DFT results

Crystal & Symmetry & Functional & Total magnetic moment [μB/formula unit] \\
\hline
Fe2PaF11 & Ibam & r2SCAN+U & 0.00 \\